DFT results

TlSnPTe (#36) / r2SCAN+rVV10 / total spin moment 0.00 μB/formula unit
Sr3Al3N5 (P-1) / r2SCAN / total spin moment 0.00 μB/formula unit
VWS₂Te₂ (#156) / r2SCAN+rVV10+SOC (remark: another spin order may be lower) / total spin moment 0.99 μB/formula unit
Si₂(CN₂)N₂ (#5) / r2SCAN+rVV10 / total spin moment 0.00 μB/formula unit
Nb₃VTe₈ (niobium vanadium telluride) (#166) / LDA (remark: not the ground state) / total spin moment 1.38 μB/formula unit
rock-salt BaO (Fm-3m) / r2SCAN0 / total spin moment 0.00 μB/formula unit
Sr₇Mg₁₆HgO₂₄ (strontium magnesium mercury oxide) (#42) / PBE0 / total spin moment 0.00 μB/formula unit
VSeTe (C2/m) / PBEsol+SOC (remark: other calculations of this phase find no net moment) / total spin moment 0.51 μB/formula unit
Li₃Y₂MnAs₄ (lithium yttrium manganese arsenide) (#164) / PBE / total spin moment 0.00 μB/formula unit
MgV₄O₈ (magnesium vanadium oxide) (#44) / HSE06 / total spin moment 0.00 μB/formula unit
NaHgAs (P-62m) / r2SCAN+rVV10 / total spin moment 0.00 μB/formula unit
La₄O₅ (lanthanum oxide) (#164) / r2SCAN / total spin moment 0.28 μB/formula unit
RaMnSbAs (#129) / r2SCAN / total spin moment 0.00 μB/formula unit
Hf-Zr-Tc compound HfZrTc₂ (#225) / r2SCAN / total spin moment 0.00 μB/formula unit
Fe-Co-Pd-Ni compound Fe₅Co₂PdNi₂ (#123) / PBE (remark: another spin order may be lower) / total spin moment 18.90 μB/formula unit
Mg₄SiN₄ (#61) / r2SCAN / total spin moment 0.00 μB/formula unit
Ti-Rh-Co-Cu compound TiRhCoCu (#216) / PBEsol+SOC (remark: another spin order may be lower) / total spin moment 0.51 μB/formula unit
Ca₃InAs₃ (calcium indium arsenide) (#62) / r2SCAN+rVV10 / total spin moment 0.00 μB/formula unit
Rb-Co-In compound RbCo₂In₉ (#191) / r2SCAN / total spin moment 0.00 μB/formula unit
Zr-Ni-Al compound Zr₃Ni₆Al₂ (#229) / r2SCAN / total spin moment 0.00 μB/formula unit
Mg-Mn-Ni-Rh compound MgMn₃Ni₃Rh (#166) / r2SCAN / total spin moment 14.01 μB/formula unit
LaFe₃B₄O₁₂ (#5) / PBE+U (remark: another spin order may be lower) / total spin moment 5.0 μB/formula unit
Fe2S (Pnma) / r2SCAN+rVV10 / total spin moment 6.0 μB/formula unit
CuMo₃Te₄ (copper molybdenum telluride) (#2) / r2SCAN / total spin moment 0.00 μB/formula unit